U2N3 [P-3m1] was studied in r²SCAN, where its mean ε2 over 800–2500 nm (interband only, no Drude term) equals 16.

Cesium on the cadmium site in orthorhombic CdCsHoTe3 [No. 63] was studied in HSE06 (remark: 4f levels left out), where its (+/0) CTL above the VBM equals 0.54 eV and its (+/0) CTL below the CBM equals 1.65 eV.

Within r²SCAN, tetragonal Al2Pd5ScY2 [No. 127] is found to have an ε2^inter(3 eV) of 7.2 and an ε2^inter(5 eV) of 8.0.

Within r²SCAN, hexagonal MnU2 [No. 191] (remark: doubtful) is found to have a polycrystalline longitudinal sound velocity of 4.214 km s⁻¹, a transverse sound velocity vt of the polycrystalline aggregate of 2.803 km s⁻¹ and a θD from the mean sound velocity of 352.9 K.

Within HSE06, monoclinic Ca2O28S8Si [No. 14] is found to have a calculated energy gap of 7.3 eV.

trigonal AuCoPd2Sn2 [No. 156] was studied in AM05, where its formation energy from the elements equals -0.3 eV/atom.

orthorhombic Mg2O4Sn [No. 55] (absolute temperature 300 K) was studied in r²SCAN, where its κph ∥ a equals 9.0 W/mK, its b-axis lattice thermal conductivity equals 9.0 W/mK and its κ_lat (c axis) equals 13 W/mK.

hexagonal ClEu5O12P3 [No. 176] was studied in r²SCAN, where its me* equals 0.52 mₑ.

Within HSE06, holes trapped by the film itself in amorphous LaSiO (atomic ratio La:Si:O = 18.2:18.2:63.6) (remark: this method failed its lab check; a learned potential made the glass) is found to have a σ[ε(+2/+1)] over sites, level referenced to the VBM of 0.44 eV, a σ[ε(+1/0)] over sites, level referenced to the VBM of 0.19 eV and a σ[ε(+2/0)] over sites, level referenced to the VBM of 0.20 eV.

orthorhombic BaHgS4Sn [No. 40] was studied in r2SCAN+rVV10, where its c-axis electron effective mass equals 0.23 mₑ, its electron mass parallel to the a-axis equals 0.45 mₑ and its b-axis electron effective mass equals 0.52 mₑ.

Within HSE06+BSE, tetragonal O4SnZr [No. 119] is found to have an Eb^exc of the direct-exciton ground state of 0.621 eV, an optical gap (lowest bright exciton) of 4.605 eV and a n(589 nm) with excitonic effects of 2.090.

Within r²SCAN, the (0001) facet of hP16-B3W (outermost layer 3 B, subsurface W and, on the other side, outermost layer W, subsurface 3 B) is found to have a mean E_surf of 4.13 J/m2 and a mean direction-averaged surface stress (tensile positive) of 0.6 N/m.

Within r2SCAN+U, tetragonal Mo4Na4O16U [No. 88] is found to have an energy above hull (E_hull) of 0.0 meV atom⁻¹ and a calculated density of 4.25 g cm⁻³.

Within r2SCAN+rVV10, orthorhombic ClH2HgN [No. 51] is found to have an average volume per atom of 15 Å3/atom.

triclinic Np5O18Sr5 [No. 2] was studied in r2SCAN+U, where its calculated energy gap equals 1.7 eV.

Within HSE12s, the (100) facet of monoclinic NbNi2Pt6 [No. 12] (slab thickness = 11.0 Å) is found to have a mean density of states in a window of roughly ±0.2 eV centred on EF of 0.506 states/eV per atom.